DFT results

According to r²SCAN+rVV10, Fm-3m SrF2(111) on P63mc PbI2(0001) [4H polytype] has an interface separation energy of 0.171 J m-2, a shortest nearest-neighbour distance across the interface of 3.14 Å and an interface dipole of -0.0413 eV.

At the r²SCAN+rVV10 level, the ZrTe(10$\bar{1}$0) [P$\bar{6}$m2]/TiAl$_{3}$(001) [I4/mmm] interface shows an interface separation energy of 1.99 J m-2, a shortest nearest-neighbour distance across the interface of 2.84 Å and a work function difference (film minus the substrate) of 0.27 eV.